Simulation summary

r²SCAN gives a (201) slab of scandium hafnium selenide Sc2HfSe4 (Cmmm) a WF of 3.64 eV.
r²SCAN gives the (001) surface of HoNi2Ge2 (I4/mmm) (ending in Ho over Ge) a WF of 2.88 eV.
r²SCAN gives the (010) surface of Ba9Nb10O30 (P-1) (ending in O over NbO2) a WF of 2.85 eV.
r²SCAN predicts that the (10-1) surface of NbRh (P2/m) (ending in half a plane of Rh over Nb) has a WF of 4.34 eV.
r²SCAN predicts that a (10-12) slab of europium manganese arsenide EuMn2As2 (P-3m1) (Mn-terminated, with As, As, Mn and Eu beneath) has a WF of 4.50 eV.
r²SCAN gives a (111) slab of scandium aluminum oxide Sc6Al2O (Fm-3m) (O-terminated, with Sc3Al beneath) a WF of 3.83 eV.
r²SCAN gives a (110) slab of Ni-Hg compound NiHg4 (Im-3m) (terminated by a half layer of Hg, with NiHg2 beneath) a WF of 3.79 eV.
r²SCAN gives the (100) surface of PrRh3C (Pm-3m) (ending in Rh2C over PrRh) a WF of 5.24 eV.
r²SCAN predicts that a (112) slab of vanadium iron germanide VFe6Ge (P4/mmm) has a WF of 4.75 eV.
DFT-LDA gives the (102) surface of V2C (Pbcn) a WF of 4.96 eV.
r²SCAN gives the (001) surface of BaMg3Ge2 (C2/m) (ending in half a plane of Mg over Mg and Ge) a WF of 3.63 eV.
GGA-PBEsol predicts that the (110) surface of MgAg2Zn (Fm-3m) (6.8 Å film) has a WF of 4.27 eV.